Formula  Space group  Functional  Vibrational entropy (50 K) [J/(mol K)]  Vibrational entropy (100 K) [J/(mol K)]  Vibrational entropy (200 K) [J/(mol K)]  Vibrational entropy (298 K) [J/(mol K)]  Vibrational entropy (600 K) [J/(mol K)]  Vibrational entropy (1000 K) [J/(mol K)]
Ba2GaSnAs  P21/m  r2SCAN+rVV10  43.5  103.0  180.0  228.0  314.0  377.5